Computed values

Crystal	Space group	Method	low-frequency dielectric constant
Cs2Ca2AsSb	P4mm, no. 99	PBEsol	12.2
GaY4N5	Imm2	r2SCAN	12.5